Simulation summary

## CoAlSi in F-43m
MACE-MPA-0 (machine-learned potential) results
polycrystalline longitudinal sound velocity: 6.614 km/s
polycrystalline shear wave velocity: 3.242 km/s
Θ$_D$ (elastic): 450.9 K

## WAl$_3$ in C2/m
r2SCAN results
cell volume per atom: 15 Å3/atom

## Ba$_3$HfSe$_5$ in C2/c
r2SCAN results
cell volume per atom: 32 Å3/atom

## LiBH$_4$ phase III
r2SCAN results
unsigned quadrupole coupling constant (QCC) of B: 0.198 MHz
maximum boron nuclear quadrupole resonance (NQR) frequency: 0.112 MHz

## CaZrO3 in R-3, (01-12) surface, ending in O over O and Ca
r2SCAN results
occupied surface-state energy relative to the VBM: 0.39 eV
empty surface state depth below E$_C$: 0.50 eV
scalar surface stress ½ Tr f (positive if tensile): 0.1 N/m

## In$_4$N$_2$PAs in P1, O$_\text{N}$ defect (site 1 of 2), 1 in 8
r2SCAN results
remark: doubtful: a label or description may not fit the structure that was computed
average of the 4 shortest interatomic distances from the doping site: 2.507 Å

## Ca$_2$MgPt$_7$P$_3$ in I$\bar{4}$m2
r2SCAN results
unsigned quadrupole coupling constant (QCC) of Mg: 0.475 MHz
maximum magnesium nuclear quadrupole resonance (NQR) frequency: 0.142 MHz

## infinite-layer CaCuO$_2$
r2SCAN results
mean atoms-in-molecules (AIM) charge on Ca: 1.58 e
mean atoms-in-molecules (AIM) charge on Cu: 1.01 e
mean atoms-in-molecules (AIM) charge on O: -1.29 e

## Li$_2$CaGeO$_4$ in I$\bar{4}$2m, Ge$_\text{Li}$ defect
r2SCAN with HSE06 band edges results
(0/-) defect level above the top of the valence band: 5.09 eV
(0/-) defect level below the bottom of the conduction band: 1.08 eV
(-/2-) defect level above the top of the valence band: 5.13 eV
(-/2-) defect level below the bottom of the conduction band: 1.05 eV
(2-/3-) defect level above the top of the valence band: 5.55 eV
(2-/3-) defect level below the bottom of the conduction band: 0.63 eV

## Ac$_3$Si$_2$S$_8$I in C2/c, Va$_\text{Si}$ defect
HSE06 results
remark: further charges may be stable
(2-/4-) defect level above the top of the valence band: 2.69 eV
(2-/4-) defect level below the bottom of the conduction band: 1.32 eV

## PdVSe4 in Cm
r2SCAN+rVV10 results
N(E$_F$): 0.15 per eV per atom

## BaS$_3$ in P2$_1$2$_1$2
r2SCAN+rVV10 results
magnetic moment: 0.0 μ_B/atom

## Cd$_2$Sn$_2$SbP$_3$ in C2
r2SCAN+rVV10 results
largest eigenvalue of κ$_{lat}$ (r2SCAN, phonon BTE, T = 300 K): 9.32 W/(m K)

## Rb$_2$WO$_4$ in C2/m, Sr$_\text{Rb}$ defect, site 4i at 0.34 0 0.26, in the growth that favours it most
r2SCAN with HSE06 band edges results
ΔE$_f$(q = +1) with the Fermi energy at the VBM: -3.87 eV
ΔE$_f$(q = 0) with the Fermi energy at the VBM: 1.44 eV
ΔE$_f$(q = -1) with the Fermi energy at the VBM: 7.42 eV
ΔE$_f$(q = -2) with the Fermi energy at the VBM: 13.87 eV
ΔE$_f$(q = -3) with the Fermi energy at the VBM: 20.03 eV

## Zr$_2$CoZn in P4/mmm
PBEsol+DMFT results
remark: not the ground state; doubtful: differences from other cells or methods may come from unequal k-meshes, smearings or other settings
quasiparticle mass enhancement: 1.489

## Ta$_2$PdPt$_9$ in P4/mmm
r2SCAN results
mean atoms-in-molecules (AIM) charge on Ta: 1.87 e
mean atoms-in-molecules (AIM) charge on Pd: 0.07 e
mean atoms-in-molecules (AIM) charge on Pt: -0.42 e

## NH$_4$MnPO$_4$·H$_2$O in Pnma
r2SCAN+U+rVV10 results
N 2p PDOS per atom integrated over occupied states: 4.2
mean energy of the filled nitrogen 2p states measured from the valence band edge: -8.42 eV
H 1s PDOS per atom integrated over occupied states: 0.4
mean energy of the filled hydrogen 1s states measured from the valence band edge: -8.59 eV
Mn 3d PDOS per atom integrated over occupied states: 5.2
mean energy of the filled manganese 3d states measured from the valence band edge: -2.04 eV

## LiSr$_2$Bi$_2$O$_6$ in P2$_1$
r2SCAN results
density: 6.88 g/cm3
E$_{coh}$: 4.38 eV/atom
electronic DOS g(E$_F$): 0.167 per eV per atom

## Er2TeS2 in Immm, (010) surface
r2SCAN+rVV10 results
γ$_{surf}$: 0.6 J/m^2

## LaNi$_3$Si in P4mm
MACE-MPA-0 (machine-learned potential) results
minimum optical phonon frequency ω$_{min}$ at the Γ point (imaginary modes negative): 67.50 1/cm

## Na$_3$InCl$_6$ in P$\bar{3}$1c
r2SCAN+rVV10 results
cell volume per atom: 25 Å3/atom

## Cs$_5$AcO$_4$ in C2/m
r2SCAN+rVV10 results
formation energy relative to the convex hull: 17 meV atom⁻¹
E$_{coh}$: 3.73 eV/atom
density: 5.71 g/cm3
ΔE$_f$ with SOC: -1.823 eV/atom

## ZrNiAuIn in F-43m
r2SCAN results
N(E$_F$): 0.48 per eV per atom

## Nb$_6$CP$_2$ in P2$_1$/c
r2SCAN results
interband part of Im ε(ω) at a photon energy of 0.5 eV: 92
interband part of Im ε(ω) at a photon energy of 0.75 eV: 62
interband part of Im ε(ω) at a photon energy of 1 eV: 48
interband part of Im ε(ω) at a photon energy of 1.25 eV: 37
interband part of Im ε(ω) at a photon energy of 1.5 eV: 32
interband part of Im ε(ω) at a photon energy of 2 eV: 25

## Sr2CaS3 in Immm, at 300 K
r2SCAN+rVV10 results
intragrain lattice thermal conductivity along a for a grain size of 100 nm: 6.1 W/(m K)
phonon thermal conductivity in the b direction inside one 100 nm grain: 5.5 W/(m K)
phonon thermal conductivity in the c direction inside one 100 nm grain: 3.9 W/(m K)

## K$_2$NbI$_4$Br$_2$ in C2/m
r2SCAN+rVV10 results
maximum local spin magnetic moment μ$_{spin}$ within a sphere: 0.68 Bohr magnetons

## BaCu$_2$SnSeS$_3$ in P1
r2SCAN results
remark: signs depend on the cell's orientation
second-harmonic generation coefficient d13: 8.38 pm/V
second-harmonic generation coefficient d16: -6.61 pm/V
second-harmonic generation coefficient d32: 2.58 pm/V
second-harmonic generation coefficient d33: 0.01 pm/V

## Ta$_4$Nb$_3$Ni$_6$ in R$\bar{3}$m
r2SCAN results
remark: metallic, and in good metals electrons carry most of the heat
ratio of bulk modulus to shear modulus: 2.30
v$_l$: 5.39 km/s
shear wave velocity: 2.83 km/s
v$_m$: 3.16 km/s
θ$_D$: 388 K
minimum lattice thermal conductivity κ$_{min}$: 1.0 W/(m K)

## K$_2$PdH$_6$ in Fm$\bar{3}$m, on the lattice of Rb2PdH6
HSE06+BSE results
first bright exciton energy E$_X$: 3.904 eV
refractive index at 589 nm including excitonic effects: 1.971

## HfMn$_3$P$_2$ in C2/m
r2SCAN results
Drude plasma energy ħΩ_p: 2.08 eV
root-mean-square Fermi velocity: 2.22 ×10⁵ m/s
λ × ρ$_0$: 28.1 ×10⁻¹⁶ Ω m²
minimum unscreened plasma frequency: 1.82 eV
highest plasma frequency ω$_p$ in any direction: 2.49 eV
resistivity × MFP along the best axis: 20.4 ×10⁻¹⁶ Ω m²

## Sr2BiRhO6 in C2/m
r2SCAN + spin-orbit coupling results
r2SCAN-calculated gap including spin-orbit effects: 0.19 eV

## ScAg$_3$Zn$_2$ in P6$_3$/mmc
r2SCAN results
N(E$_F$): 0.47 per eV per atom